Calculated properties

When the point defect Sr_Ca⁰ (3-fold site) in Zn2Ca3Sr2 (space group P-1) (35 atoms/cell) is calculated with rev-vdW-DF2, the electronic density of states near the Fermi level (within about 0.4 eV) is 1.150 states/eV per atom.